Simulation summary

With r2SCAN+rVV10, we obtain for BiAu3I6 (space group C2/m) a unit-cell volume (Z = 2) of 733.2 Å³ and a volume per atom of 36.66 Å³.
Calculations on LaTi2B2 (space group No. 139) with GGA-PBEsol yield a unit-cell volume (10 atoms) of 161.3 Å³.
Calculations on Cu4Zn2Si2Se5S3 (space group No. 1) with r²SCAN yield a unit-cell volume of 318.1 Å³, a number of formula units Z of 1 and a volume per atom of 19.88 Å³.
Calculations on SrYMgZr2N5 (space group No. 160) with r²SCAN yield a unit-cell volume (hexagonal axes) of 400.8 Å³ and a number of formula units Z of 3.
With rev-vdW-DF2, we obtain for Ca4MgIn3 (space group No. 166) a unit-cell volume (hexagonal axes, 24 atoms) of 687.7 Å³ and a volume per atom of 28.66 Å³.
With SevenNet-l3i5 (machine-learned potential), we obtain for TaCo4Al3 (space group I4/mmm) a unit-cell volume of 200.1 Å³, a number of atoms in the cell of 16 and a volume per atom of 12.50 Å³.
With HSE06, we obtain for AlB2-type manganese diboride a unit-cell volume (Z = 1) of 24.80 Å³.
Calculations on GeS2 (space group P42/nmc) with HSE06+D3 yield a unit-cell volume (6 atoms) of 128.5 Å³.
With r²SCAN, we obtain for Na2CaBe2F8 (space group No. 166) a unit-cell volume (hexagonal axes) of 422.5 Å³ and a number of atoms in the cell of 39.
Calculations on yttrium orthoaluminate (space group No. 167) with GGA-PBE yield a unit-cell volume (hexagonal axes) of 309.8 Å³ and a number of formula units Z of 6.
Calculations on CoNi2In3 (space group No. 164) with PET-OMat-S (machine-learned potential) yield a unit-cell volume of 93.11 Å³, a number of formula units Z of 1 and a volume per atom of 15.52 Å³.
Calculations on TiNb2CN2 (space group No. 156) with LDA yield a unit-cell volume (6 atoms) of 61.77 Å³.
With r2SCAN+D3(BJ), we obtain for Pt5Ag3 (space group R-3m) a unit-cell volume (hexagonal axes) of 373.4 Å³ and a number of atoms in the cell of 24.
Calculations on WMoGe2Si2 (space group Amm2) with GGA-PBEsol yield a unit-cell volume of 169.0 Å³ and a number of formula units Z of 2.
Calculations on As2O2S (space group No. 1) with r2SCAN+rVV10 yield a unit-cell volume of 617.1 Å³ and a number of formula units Z of 6.
Calculations on CsIr2Si2 (space group No. 70) with r²SCAN yield a unit-cell volume of 852.4 Å³ and a number of formula units Z of 8.
With optB88-vdW, we obtain for hexagonal close-packed platinum a unit-cell volume (2 atoms) of 31.74 Å³ and a volume per atom of 15.87 Å³.
With r²SCAN, we obtain for Li6Ba8Ca2NF23 (space group No. 139) a unit-cell volume (Z = 2) of 1110 Å³.
Calculations on In2Ga2PSb3 (space group No. 156) with Hartree-Fock yield a unit-cell volume of 247.2 Å³, a number of atoms in the cell of 8 and a volume per atom of 30.90 Å³.
With r2SCAN+U, we obtain for FeTiO3 (space group Cc) a unit-cell volume (Z = 4) of 210.8 Å³.
With GGA-PBE, we obtain for WNbCSi (space group No. 160) a unit-cell volume (hexagonal axes, 12 atoms) of 164.9 Å³ and a volume per atom of 13.74 Å³.
With r²SCAN, we obtain for Zr2WSi2 (space group No. 127) a unit-cell volume of 170.3 Å³ and a number of atoms in the cell of 10.
With HSE06, we obtain for MgHg3S4 (space group No. 156) a unit-cell volume of 201.2 Å³, a number of atoms in the cell of 8 and a volume per atom of 25.15 Å³.
With PBEsol+D3, we obtain for sodium telluride (space group No. 225) a unit-cell volume of 368.5 Å³ and a number of atoms in the cell of 12.
With PET-MAD-S 1.6 (machine-learned potential), we obtain for Sc3HfSn2C2 (space group P3m1) a unit-cell volume of 143.1 Å³ and a number of atoms in the cell of 8.
Calculations on SrPdZnSn2 (space group P4/nmm) with GGA-PBEsol yield a unit-cell volume of 231.0 Å³ and a number of formula units Z of 2.
Calculations on SiGe7 (space group No. 215) with PET-MAD-S 1.6 (machine-learned potential) yield a unit-cell volume (8 atoms) of 180.4 Å³.
Calculations on ScPd12In3 (space group P4/mmm) with r²SCAN yield a unit-cell volume (16 atoms) of 254.7 Å³.
Calculations on LaLiO2 (space group No. 166) with GGA-PBEsol yield a unit-cell volume (hexagonal axes) of 210.0 Å³ and a number of formula units Z of 3.
With MS0, we obtain for Lu2C (space group No. 166) a unit-cell volume (hexagonal axes) of 183.7 Å³, a number of formula units Z of 3 and a volume per atom of 20.41 Å³.
With r²SCAN, we obtain for SrNi2P2 (space group No. 129) a unit-cell volume (Z = 2) of 154.6 Å³ and a volume per atom of 15.46 Å³.
Calculations on BaZnSbF (space group No. 129) with LAK yield a unit-cell volume of 201.9 Å³ and a number of atoms in the cell of 8.